intermetallic Mn6Co5Zn (space group #65) by r²SCAN with spin–orbit coupling => magnetic anisotropy energy 0.010 meV per magnetic atom, magnetic hardness parameter 0.19, spin magnetisation 2.14 T
Gd2YMg3RhIr2 (space group #38) by r2SCAN meta-GGA => formation energy -0.67 eV per atom
OsIr7 (space group Fm-3m) by r²SCAN+rVV10 => density of states within about 0.2 eV of the Fermi level 0.813 states/eV per atom
intermetallic Y5Fe2Ag (space group #140) by r2SCAN meta-GGA => net magnetic moment 0.00 μB per atom
titanium cobalt arsenide TiCoAs (space group #62) by r2SCAN meta-GGA => electrons per atom (filled shells, As 4p) 3.8, band centre from the Fermi level (filled shells, As 4p) -5.06 eV
barium copper silicide Ba2CuSi3 (space group #70) by r2SCAN meta-GGA (remark: metallic, and in good metals electrons carry most of the heat) => bulk over shear modulus 1.35, longitudinal sound speed 5.01 km/s, transverse sound speed 3.05 km/s, mean sound speed 3.37 km/s, Debye temperature 342 K, minimum lattice thermal conductivity 0.72 W/(m K)
scandium aluminum nitride ScAlN2 (space group #26) by r2SCAN meta-GGA => Frohlich mass (hole) 1.4 m_e, Frohlich mass (electron) 2.3 m_e
ZnGa2Sn2 (space group P4/mbm) by r2SCAN meta-GGA => interband ε2 (3 eV) 7.0, interband ε2 (5 eV) 3.2